Zn5Pd in #65 by DFT (r2SCAN) -> elastic stiffness constant C11 149 GPa, elastic stiffness constant C12 101 GPa, elastic stiffness constant C13 112 GPa, elastic stiffness constant C22 146 GPa, elastic stiffness constant C23 107 GPa, elastic stiffness constant C33 141 GPa
Cr5KS8 in #12 by DFT (r2SCAN) -> elastic stiffness constant C11 105 GPa, elastic stiffness constant C12 29.7 GPa, elastic stiffness constant C13 38.0 GPa, elastic stiffness constant C22 153 GPa, elastic stiffness constant C23 34.9 GPa, elastic stiffness constant C33 105 GPa